We ran r2SCAN+D3(BJ) on Ti4N4At3Br (space group Fmm2) and found that its unit cell volume is 1014 Å³ and its number of formula units Z is 4. We ran HISS on ZnLi2GeTe4 (space group I-4) and found that its unit cell volume (Z = 2) is 473.5 Å³. When MgKSbBr6 (space group P312) is calculated with OFR2, the unit cell volume (9 atoms) is 298.5 Å³. When Ga5N3As2 (space group R3m) is calculated with PET-OMat-S (machine-learned potential), the unit cell volume (hexagonal axes, 30 atoms) is 479.3 Å³ and the volume per atom is 15.98 Å³. We ran r2SCAN+rVV10 on SnCaP2S6 (space group P2_1) and found that its unit cell volume (20 atoms) is 443.4 Å³ and its volume per atom is 22.17 Å³. When AgBaP3O9 (space group P-6c2) is calculated with r2SCAN+rVV10, the unit cell volume is 428.4 Å³ and the number of atoms in the cell is 28. We ran MACE-MPA-0 (machine-learned potential) on orthorhombic BaF2 (space group Pnma) and found that its unit cell volume is 225.6 Å³ and its number of formula units Z is 4. When cinnabar-type HgSe (space group P3_221) is calculated with vdW-DF3-opt1, the unit cell volume (Z = 3) is 155.2 Å³. When SiGe2N4 (space group P21/m) is calculated with LDA, the unit cell volume (Z = 2) is 163.1 Å³. We ran r2SCAN+U on HfO2 (space group P2_1/m) and found that its unit cell volume (6 atoms) is 69.48 Å³. When CdMgCs2Br6 (space group P-3m1) is calculated with PBEsol, the unit cell volume is 328.4 Å³, the number of formula units Z is 1 and the volume per atom is 32.84 Å³. We ran r²SCAN on CsCu5Se3 (space group Pmma) and found that its unit cell volume is 371.1 Å³ and its number of formula units Z is 2. When Ti2WPd (space group Immm) is calculated with HSE06, the unit cell volume is 123.0 Å³ and the number of atoms in the cell is 8. When Ag2Cu3 (space group C2/m) is calculated with r2SCAN+rVV10, the unit cell volume is 136.3 Å³ and the number of formula units Z is 2. When In2Te (space group P-3m1) is calculated with r2SCAN+rVV10, the unit cell volume (6 atoms) is 207.2 Å³. We ran PBEsol on Al7Nb6 (space group R-3m) and found that its unit cell volume (hexagonal axes) is 625.3 Å³ and its number of formula units Z is 3. When ZnPb3Se3Te (space group R3m) is calculated with HSE06, the unit cell volume (hexagonal axes) is 694.0 Å³ and the number of formula units Z is 3. When SnHf2Se6 (space group C2/m) is calculated with HSE06+D3, the unit cell volume is 471.2 Å³ and the number of atoms in the cell is 18. When AgRhMg (space group P3m1) is calculated with r²SCAN, the unit cell volume (Z = 2) is 94.20 Å³ and the volume per atom is 15.70 Å³. We ran r2SCAN+D3(BJ) on C8H9N3O2Se2 (space group P-1) and found that its unit cell volume (48 atoms) is 510.1 Å³. We ran MACE-MPA-0 (machine-learned potential) on Zn2SnMgO4 (space group Pm) and found that its unit cell volume is 112.8 Å³ and its number of formula units Z is 1. We ran r²SCAN on HgIn4P4Te (space group R3m) and found that its unit cell volume (hexagonal axes, Z = 3) is 821.8 Å³ and its volume per atom is 27.39 Å³. When Yb2LuNbO6 (space group P21/c) is calculated with r²SCAN, the unit cell volume is 254.6 Å³, the number of formula units Z is 2 and the volume per atom is 12.73 Å³. When PdCa2H4 (space group I4/mmm) is calculated with r²SCAN, the unit cell volume (14 atoms) is 172.3 Å³.